First-principles data

With HSE06, we obtain for monoclinic Nb5VMo6Si4 (space group C2, #5) a cell volume (Z = 2) of 480.1 Å³.
Calculations on tetragonal Ru3Ni2Al5 (space group P4/mmm, #123) with MACE-MPA-0 (machine-learned potential) yield a unit cell volume (10 atoms) of 130.3 Å³ and a volume per atom of 13.03 Å³.
Calculations on monoclinic Al2Ga2P3Sb (space group Cm, #8) with PET-OMat-S (machine-learned potential) yield a unit cell volume of 365.9 Å³ and a number of formula units Z of 2.
With r2SCAN+D3(BJ)-ATM, we obtain for monoclinic WSSe (space group Pm, #6) a unit cell volume (12 atoms) of 234.4 Å³.